Computed values

According to HSE06, Ca on Ga's site next to a vacancy of Ga in wurtzite GaN [P63mc] (remark: Ca_Ga–v_Ga(+1) can rearrange into a lower defect; the host may rearrange around Ca_Ga–v_Ga(+1); Ca_Ga–v_Ga can rearrange into a lower defect) has an association energy for Ca_Ga (q = 0) + Va_Ga (q = +1) ⇌ (Ca_Ga-Va_Ga) (q = +1) (positive = bound) of 2.28 eV. According to HSE06, As on Si's site next to As on Si's site in α-quartz SiO2 [P3221] has an association energy for As_Si (q = +1) + As_Si (q = +1) ⇌ (As_Si-As_Si) (q = +2) (positive = bound) of -1.12 eV. At the PBE0 level, the carbon-zirconium pair (CO–ZrAl) in corundum (Al2O3) (remark: C_O–Zr_Al(+4) may not be converged; the host may rearrange around C_O–Zr_Al(+4)) shows an association energy for C_O (q = +3) + Zr_Al (q = +1) ⇌ (C_O-Zr_Al) (q = +4) (positive = bound) of -1.07 eV. According to HSE06, the copper-zinc pair (Cu_Zn–Zn_i) in ZnO has an association energy for Cu_Zn (q = 0) + Zn_i (q = +2) + e⁻ ⇌ (Cu_Zn-Zn_i) (q = +1) (positive = bound) of 2.53 eV. According to HSE06, Sb on Sn's site next to a vacancy of O in rutile SnO2 [P42/mnm] has an association energy for Sb_Sn (q = +1) + Va_O (q = +2) ⇌ (Sb_Sn-Va_O) (q = +3) (positive = bound) of -1.02 eV and an association energy for Sb_Sn (q = +1) + Va_O (q = 0) ⇌ (Sb_Sn-Va_O) (q = +1) (positive = bound) of 0.64 eV. According to HSE06, the oxygen-hydrogen pair (O_S–H_i) in 2H-MoS2 [P6_3/mmc] has an association energy for E_F at the VBM (positive = bound) of 0.96 eV, an association energy for E_F at midgap (positive = bound) of 0.96 eV, an association energy for E_F at the CBM (positive = bound) of 0.66 eV and an association energy for neutral defects (positive = bound) of 0.90 eV. At the HSE06 level, the aluminum-oxygen pair (AlC–OC) in diamond (C) shows an association energy for Al_C (q = 0) + O_C (q = +1) ⇌ (Al_C-O_C) (q = +1) (positive = bound) of 4.64 eV, an association energy for Al_C (q = -1) + O_C (q = +1) ⇌ (Al_C-O_C) (q = 0) (positive = bound) of 4.50 eV, an association energy for Al_C (q = -1) + O_C (q = 0) ⇌ (Al_C-O_C) (q = -1) (positive = bound) of 3.60 eV and an association energy for Al_C (q = -1) + O_C (q = -1) ⇌ (Al_C-O_C) (q = -2) (positive = bound) of 3.07 eV. According to r2SCAN, a hafnium–oxygen divacancy (VHf–VO) in hafnon (HfSiO4) (remark: v_Hf(-4) may not be converged) has an association energy for Va_Hf (q = -4) + Va_O (q = +2) ⇌ (Va_Hf-Va_O) (q = -2) (positive = bound) of 3.78 eV and an association energy for Va_Hf (q = -4) + Va_O (q = +1) ⇌ (Va_Hf-Va_O) (q = -3) (positive = bound) of 2.65 eV. According to r2SCAN, the aluminum-antimony pair (AlSi–SbSi) in Si has an association energy for Al_Si (q = -1) + Sb_Si (q = +1) ⇌ (Al_Si-Sb_Si) (q = 0) (positive = bound) of 0.63 eV. According to r2SCAN, the sodium-oxygen pair (NaCa–OF) in alpha-CaF2 (remark: the host may rearrange around O_F(+2)) has an association energy for Na_Ca (q = 0) + O_F (q = +2) ⇌ (Na_Ca-O_F) (q = +2) (positive = bound) of 1.26 eV. According to r2SCAN, As on Si's site next to a vacancy of C in 4H-SiC [P63mc] has an association energy for As_Si (q = +1) + Va_C (q = +2) ⇌ (As_Si-Va_C) (q = +3) (positive = bound) of -0.18 eV, an association energy for As_Si (q = +1) + Va_C (q = +1) ⇌ (As_Si-Va_C) (q = +2) (positive = bound) of 0.74 eV, an association energy for As_Si (q = +1) + Va_C (q = 0) ⇌ (As_Si-Va_C) (q = +1) (positive = bound) of 1.67 eV, an association energy for As_Si (q = +1) + Va_C (q = -1) ⇌ (As_Si-Va_C) (q = 0) (positive = bound) of 2.30 eV and an association energy for As_Si (q = +1) + Va_C (q = -2) ⇌ (As_Si-Va_C) (q = -1) (positive = bound) of 2.62 eV. At the PBE0 level, the strontium-tantalum pair (SrHf–TaHf) in o-HfO2 [Pca2_1] (remark: the host may rearrange around Sr_Hf–Ta_Hf(+2); the host may rearrange around Sr_Hf(+1)) shows an association energy for Sr_Hf (q = +1) + Ta_Hf (q = +1) ⇌ (Sr_Hf-Ta_Hf) (q = +2) (positive = bound) of 0.13 eV. According to HSE06, the aluminum-hafnium pair (AlGe–HfGe) in quartz-type GeO2 has an association energy for Al_Ge (q = 0) + Hf_Ge (q = 0) ⇌ (Al_Ge-Hf_Ge) (q = 0) (positive = bound) of 0.13 eV and an association energy for Al_Ge (q = -1) + Hf_Ge (q = 0) ⇌ (Al_Ge-Hf_Ge) (q = -1) (positive = bound) of -0.12 eV. According to r2SCAN, the vacancy-hydrogen pair (Va_Zn–H_i) in ZnTe has an association energy for Va_Zn (q = -2) + H_i (q = +1) ⇌ (Va_Zn-H_i) (q = -1) (positive = bound) of 1.39 eV.